DFT results

HfZrTi2Mn8 [R3m], double counting: fixed, bands: r2scan, kelvin: 600
functional: r2SCAN+DMFT at 600 K with a fixed double counting
magnetic-ion contribution to the states at the poorer edge of the DMFT gap (0 if there is no gap or a wide band sets it): 0.00 %

GaAlY₄Ca₂O₂ [#139]
functional: HSE06
electronic density of states near the Fermi level (within about 0.4 eV): 0.356 states/eV per atom
modulus of rigidity (Hill average): 58.20 GPa
E_Hill: 139.8 GPa
highest zone-center phonon frequency of the computed cell: 407.2 1/cm
energy of mixing ΔE_mix (reference states: CaY₂AlO and CaY₂GaO, both in space group P4/mmm): -0.056 meV/atom
ν_VRH: 0.201

NH4Ho(SO4)2·H2O [P21/c]
functional: r2SCAN shifted to the HSE06 gap
index of refraction along b at a wavelength of 589 nm: 1.60
RI at 589 nm (vibration direction 52° from a): 1.62
n at 589 nm along the indicatrix axis 23° from the crystallographic c axis: 1.62

Rb4HfSe4 [I-42m]
functional: HSE06
calculated minimum direct band gap: 3.107 eV

Th₃As₂N₂ [#12]
functional: r2SCAN with spin–orbit coupling
spin-orbit-induced spin splitting in the valence band: 0.00 meV
k-linear spin-splitting coefficient of the valence band: 0.00 eV Å
energy separation of the spin-split conduction bands: 0.00 meV
conduction band spin splitting parameter αc: 0.00 eV Å

Na3CrO4 [P21]
functional: r2SCAN+U
occupation n_3d per Cr atom: 3.9
barycentre of the filled part of the Cr 3d band referenced to the valence band edge Ev: -5.01 eV
occupation n_2p per O atom: 5.0
barycentre of the filled part of the O 2p band referenced to the valence band edge Ev: -3.88 eV

C3H3InO6 [P63], self-trapped electron
functional: r2SCAN+rVV10
polaron binding energy: 1.42 eV
energy level below the conduction band minimum: 3.51 eV
lattice deformation energy: 2.09 eV

CeCsTe₂ [#166]
functional: HSE06
calculated bandgap: 2.2 eV

MgZnPb2As4 [I-4]
functional: MACE-MPA-0 (machine-learned potential)
incompressibility: 50 GPa

Pd₂Rh₂Ru [#164]
functional: r2SCAN
CIELAB lightness: 91
a* (CIELAB colour): 1
b* value: 2
metric chroma C*ab: 2

GaRh₁₂Fe₃ [#123]
functional: r2SCAN
net magnetization: 0.2 μ_B/atom

chalcopyrite zinc tin phosphide
functional: revPBE
volume: 24 Å3/atom